At the r2SCAN level, InIr$_{2}$Ti$_{2}$ [P4/mbm] shows a ΔE$_{hull}$ of 28 meV atom⁻¹, a crystal binding energy relative to isolated atoms of 5.96 eV per atom, a DOS at the Fermi level of 0.68 per eV per atom, a γ$_{band}$ of 7.95 mJ/(mol K²), a mass per unit volume of 11.95 g/cm^3 and an E$_{form}$ (SOC) of -0.749 eV per atom.
According to r2SCAN, Ca3CuZn [C2/m] has a ΔE$_{hull}$ of 51 meV atom⁻¹, a crystal binding energy relative to isolated atoms of 2.42 eV per atom, a DOS at the Fermi level of 0.73 per eV per atom, a γ$_{band}$ of 8.65 mJ/(mol K²) and a mass per unit volume of 2.98 g/cm^3.
According to r2SCAN, Hf$_{2}$Ge [P-62m] has a ΔE$_{hull}$ of 45 meV atom⁻¹, a crystal binding energy relative to isolated atoms of 6.21 eV per atom, a DOS at the Fermi level of 0.34 per eV per atom, a γ$_{band}$ of 2.40 mJ/(mol K²), a mass per unit volume of 12.25 g/cm^3 and an E$_{form}$ (SOC) of -0.674 eV per atom.
According to r2SCAN, ZrCo6Ge6 [Immm] has a ΔE$_{hull}$ of 63 meV atom⁻¹, a crystal binding energy relative to isolated atoms of 4.59 eV per atom, a DOS at the Fermi level of 0.55 per eV per atom, a γ$_{band}$ of 16.9 mJ/(mol K²) and a mass per unit volume of 8.72 g/cm^3. In experiments on ZrCo6Ge6 (P6/mmm), the density is 8.45 g/cm³.
According to r2SCAN, Au$_{2}$RhFe [P4mm] has a ΔE$_{hull}$ of 99 meV atom⁻¹, a crystal binding energy relative to isolated atoms of 4.26 eV per atom, a DOS at the Fermi level of 0.44 per eV per atom, a γ$_{band}$ of 4.16 mJ/(mol K²), a mass per unit volume of 14.79 g/cm^3 and an E$_{form}$ (SOC) of -0.025 eV per atom.
At the r2SCAN level, OsEuO$_{4}$ [P-1] shows a ΔE$_{hull}$ of 0.0 meV atom⁻¹, a crystal binding energy relative to isolated atoms of 5.67 eV per atom, a DOS at the Fermi level of 0.46 per eV per atom, a γ$_{band}$ of 6.54 mJ/(mol K²) and a mass per unit volume of 8.85 g/cm^3.
At the r2SCAN level, MgMn6Sn6 [P6/mmm] shows a ΔE$_{hull}$ of 25 meV atom⁻¹, a crystal binding energy relative to isolated atoms of 3.18 eV per atom, a DOS at the Fermi level of 0.41 per eV per atom, a γ$_{band}$ of 12.6 mJ/(mol K²), a mass per unit volume of 7.14 g/cm^3 and an E$_{form}$ (SOC) of -0.052 eV per atom.
According to r2SCAN+U, RhCuLi$_{2}$O$_{4}$ [P2/m] has a ΔE$_{hull}$ of 26 meV atom⁻¹, a DOS at the Fermi level of 0.32 per eV per atom, a γ$_{band}$ of 5.92 mJ/(mol K²) and a mass per unit volume of 5.46 g/cm^3.
According to r2SCAN+U, Li4FeRhO6 [C2] has a ΔE$_{hull}$ of 5 meV atom⁻¹, a DOS at the Fermi level of 0.14 per eV per atom, a γ$_{band}$ of 4.1 mJ/(mol K²) and a mass per unit volume of 4.47 g/cm^3.
At the r2SCAN level, W2Mo [Fmmm] shows a ΔE$_{hull}$ of 6 meV atom⁻¹, a crystal binding energy relative to isolated atoms of 7.19 eV per atom, a DOS at the Fermi level of 0.42 per eV per atom, a γ$_{band}$ of 2.97 mJ/(mol K²), a mass per unit volume of 16.22 g/cm^3 and an E$_{form}$ (SOC) of 0.006 eV per atom.
According to r2SCAN, Ga$_{3}$PdCa [I4mm] has a ΔE$_{hull}$ of 37 meV atom⁻¹, a crystal binding energy relative to isolated atoms of 3.56 eV per atom, a DOS at the Fermi level of 0.37 per eV per atom, a γ$_{band}$ of 4.40 mJ/(mol K²) and a mass per unit volume of 6.14 g/cm^3.
At the r2SCAN level, Ga$_{12}$CrY$_{4}$ [Im-3m] shows a ΔE$_{hull}$ of 34 meV atom⁻¹, a crystal binding energy relative to isolated atoms of 3.72 eV per atom, a DOS at the Fermi level of 0.33 per eV per atom, a γ$_{band}$ of 13.3 mJ/(mol K²) and a mass per unit volume of 6.47 g/cm^3.
According to r2SCAN, Ru$_{3}$NiY$_{4}$ [I4/mmm] has a ΔE$_{hull}$ of 14 meV atom⁻¹, a crystal binding energy relative to isolated atoms of 5.33 eV per atom, a DOS at the Fermi level of 0.50 per eV per atom, a γ$_{band}$ of 9.36 mJ/(mol K²) and a mass per unit volume of 7.65 g/cm^3.
According to r2SCAN, Ir$_{3}$Fe$_{2}$Cr [Cmmm] has a ΔE$_{hull}$ of 23 meV atom⁻¹, a crystal binding energy relative to isolated atoms of 5.89 eV per atom, a DOS at the Fermi level of 0.56 per eV per atom, a γ$_{band}$ of 7.92 mJ/(mol K²), a mass per unit volume of 15.33 g/cm^3 and an E$_{form}$ (SOC) of -0.195 eV per atom.
According to r2SCAN, Al$_{3}$Zn$_{2}$Ag$_{7}$ [P2/m] has a ΔE$_{hull}$ of 75 meV atom⁻¹, a crystal binding energy relative to isolated atoms of 2.80 eV per atom, a DOS at the Fermi level of 0.27 per eV per atom, a γ$_{band}$ of 7.7 mJ/(mol K²) and a mass per unit volume of 8.07 g/cm^3.
According to r2SCAN, CsCl-type AgSc has a ΔE$_{hull}$ of 0.0 meV atom⁻¹, a crystal binding energy relative to isolated atoms of 3.71 eV per atom, a DOS at the Fermi level of 0.68 per eV per atom, a γ$_{band}$ of 3.22 mJ/(mol K²) and a mass per unit volume of 6.37 g/cm^3.
According to r2SCAN, Ni$_{12}$Co$_{5}$Y$_{2}$ [R-3m] has a ΔE$_{hull}$ of 37 meV atom⁻¹, a crystal binding energy relative to isolated atoms of 4.77 eV per atom, a DOS at the Fermi level of 0.85 per eV per atom, a γ$_{band}$ of 38.2 mJ/(mol K²) and a mass per unit volume of 8.30 g/cm^3.
At the r2SCAN level, CuNi$_{4}$Si [C2/m] shows a ΔE$_{hull}$ of 94 meV atom⁻¹, a crystal binding energy relative to isolated atoms of 4.73 eV per atom, a DOS at the Fermi level of 0.61 per eV per atom, a γ$_{band}$ of 8.64 mJ/(mol K²) and a mass per unit volume of 8.49 g/cm^3.
At the r2SCAN+rVV10 level, BaInGe2S6 [C2/c] shows a ΔE$_{hull}$ of 98 meV atom⁻¹, a crystal binding energy relative to isolated atoms of 4.01 eV per atom, a DOS at the Fermi level of 0.14 per eV per atom, a γ$_{band}$ of 3.2 mJ/(mol K²) and a mass per unit volume of 4.00 g/cm^3.
At the r2SCAN level, Zn$_{2}$Cu$_{3}$Pt$_{3}$ [Pmmm] shows a ΔE$_{hull}$ of 27 meV atom⁻¹, a crystal binding energy relative to isolated atoms of 4.33 eV per atom, a DOS at the Fermi level of 0.26 per eV per atom, a γ$_{band}$ of 4.88 mJ/(mol K²), a mass per unit volume of 14.04 g/cm^3 and an E$_{form}$ (SOC) of -0.349 eV per atom.
At the r2SCAN level, AgCaSrSi$_{3}$ [Fmmm] shows a ΔE$_{hull}$ of 8 meV atom⁻¹, a crystal binding energy relative to isolated atoms of 3.97 eV per atom, a DOS at the Fermi level of 0.12 per eV per atom, a γ$_{band}$ of 1.62 mJ/(mol K²) and a mass per unit volume of 3.89 g/cm^3.
At the r2SCAN level, Zn$_{6}$CuZr$_{2}$ [P-3m1] shows a ΔE$_{hull}$ of 56 meV atom⁻¹, a crystal binding energy relative to isolated atoms of 2.92 eV per atom, a DOS at the Fermi level of 0.50 per eV per atom, a γ$_{band}$ of 10.53 mJ/(mol K²) and a mass per unit volume of 7.53 g/cm^3.
At the r2SCAN level, IrRh [C2/m] shows a ΔE$_{hull}$ of 0.0 meV atom⁻¹, a crystal binding energy relative to isolated atoms of 6.31 eV per atom, a DOS at the Fermi level of 0.94 per eV per atom, a γ$_{band}$ of 4.42 mJ/(mol K²), a mass per unit volume of 17.57 g/cm^3 and an E$_{form}$ (SOC) of -0.042 eV per atom.
At the r2SCAN level, LaZrIn2 [P4/mmm] shows a ΔE$_{hull}$ of 77 meV atom⁻¹, a crystal binding energy relative to isolated atoms of 4.08 eV per atom, a DOS at the Fermi level of 0.77 per eV per atom, a γ$_{band}$ of 7.28 mJ/(mol K²) and a mass per unit volume of 7.51 g/cm^3.
According to r2SCAN, Zr$_{5}$Sb [Cmmm] has a ΔE$_{hull}$ of 90 meV atom⁻¹, a crystal binding energy relative to isolated atoms of 5.46 eV per atom, a DOS at the Fermi level of 1.13 per eV per atom, a γ$_{band}$ of 16.02 mJ/(mol K²), a mass per unit volume of 7.06 g/cm^3 and an E$_{form}$ (SOC) of -0.294 eV per atom.
According to r2SCAN, Y2MnRu3 [R-3m] has a ΔE$_{hull}$ of 0.0 meV atom⁻¹, a crystal binding energy relative to isolated atoms of 5.37 eV per atom, a DOS at the Fermi level of 0.78 per eV per atom, a γ$_{band}$ of 11.04 mJ/(mol K²) and a mass per unit volume of 8.32 g/cm^3.
According to r2SCAN, RuLaC$_{2}$ [Cmcm] has a ΔE$_{hull}$ of 26 meV atom⁻¹, a crystal binding energy relative to isolated atoms of 6.63 eV per atom, a DOS at the Fermi level of 0.51 per eV per atom, a γ$_{band}$ of 4.84 mJ/(mol K²) and a mass per unit volume of 7.64 g/cm^3.
According to r2SCAN, Sn$_{3}$Pd$_{2}$Mg$_{8}$ [Cmmm] has a ΔE$_{hull}$ of 120 meV atom⁻¹, a crystal binding energy relative to isolated atoms of 2.72 eV per atom, a DOS at the Fermi level of 0.29 per eV per atom, a γ$_{band}$ of 8.8 mJ/(mol K²), a mass per unit volume of 4.37 g/cm^3 and an E$_{form}$ (SOC) of -0.279 eV per atom.
According to r2SCAN, Mg3TiCo2 [Fd-3m] has a ΔE$_{hull}$ of 93 meV atom⁻¹, a crystal binding energy relative to isolated atoms of 3.26 eV per atom, a DOS at the Fermi level of 0.51 per eV per atom, a γ$_{band}$ of 7.26 mJ/(mol K²) and a mass per unit volume of 4.09 g/cm^3.
At the r2SCAN+rVV10 level, InMg$_{2}$Sb$_{2}$ [P-3m1] shows a ΔE$_{hull}$ of 94 meV atom⁻¹, a crystal binding energy relative to isolated atoms of 2.66 eV per atom, a DOS at the Fermi level of 0.32 per eV per atom, a γ$_{band}$ of 3.80 mJ/(mol K²), a mass per unit volume of 4.89 g/cm^3 and an E$_{form}$ (SOC) of -0.288 eV per atom.
At the r2SCAN level, Zn$_{6}$PdTi$_{3}$ [P2$_{1}$/m] shows a ΔE$_{hull}$ of 105 meV atom⁻¹, a crystal binding energy relative to isolated atoms of 2.95 eV per atom, a DOS at the Fermi level of 0.47 per eV per atom, a γ$_{band}$ of 11.0 mJ/(mol K²) and a mass per unit volume of 7.19 g/cm^3.
According to r2SCAN+rVV10, Nb$_{4}$CuSe$_{8}$ [C2/m] has a ΔE$_{hull}$ of 14 meV atom⁻¹, a crystal binding energy relative to isolated atoms of 4.99 eV per atom, a DOS at the Fermi level of 0.47 per eV per atom, a γ$_{band}$ of 14.4 mJ/(mol K²) and a mass per unit volume of 6.64 g/cm^3.